First-principles data

Crystal, Symmetry, Case, Theory, Eu isomer shift relative to EuF3 [mm/s], Nuclear quadrupole coupling constant of europium [mm/s], Electric field gradient Vzz at Eu [×10²¹ V/m²], EFG asymmetry parameter η at the Eu site
EuHf(PO4)2, C2/m, Eu-151 Moessbauer spectrometry, r2SCAN meta-GGA, -15.6, -16.03, -12.8, 0.80